First-principles data

At the a calculation of effective masses (r²SCAN on HSE06's structure, without spin-orbit coupling) level, GaAl7N8 (Cm) shows an energy separation to the next band at the valence band maximum of 0.17 eV.